Calculated properties

Q: What does DFT (r2SCAN) give for Mg2CdZn2Se5 (space group Imm2, orthorhombic)?
A: The magnetic moment per formula unit is 0.00 μB.

Q: What does DFT-PBEsol give for SrPtAl4Si2 (space group P4/mmm, tetragonal)?
A: The magnetic moment per formula unit is 0.00 μB.

Task: estimate the r2SCAN+U result for K4Cu2O3 (space group C2/c, monoclinic).
Answer: magnetic moment per formula unit 0.00 μB

Task: estimate the rVV10 result for VN2F4 (space group P-1, triclinic) (remark: another spin order may be lower).
Answer: magnetic moment per formula unit 1.00 μB

Task: estimate the r2SCAN+U result for FeGa2SnO6 (space group P1, triclinic).
Answer: magnetic moment per formula unit 4.0 μB

Q: What does r2SCAN+U give for SrY2NiO5 (space group P4/mbm)?
A: The magnetic moment per formula unit is 0.00 μB.

Task: estimate the DFT (r2SCAN) result for ZnSc8Hf4Zr2N15 (space group I4/m, tetragonal).
Answer: magnetic moment per formula unit 0.00 μB

Task: estimate the DFT (r2SCAN) result for V3Re3OsSi (space group R-3m, rhombohedral).
Answer: magnetic moment per formula unit 0.00 μB

Q: What does HLE17 give for HfV3S3Se5 (space group P3m1) (remark: doubtful; another spin order may be lower)?
A: The magnetic moment per formula unit is 1.10 μB.

Q: What does r2SCAN+U give for LiAlVF6 (space group P42nm, tetragonal) (remark: the magnetic order is undecided)?
A: The magnetic moment per formula unit is 0.00 μB.

Q: What does hybrid DFT (HSE06) give for Mg3B2N4 (space group P42/nnm)?
A: The magnetic moment per formula unit is 0.00 μB.

Q: What does DFT-PBE give for SrZnSiO4 (space group P1, triclinic)?
A: The magnetic moment per formula unit is 0.00 μB.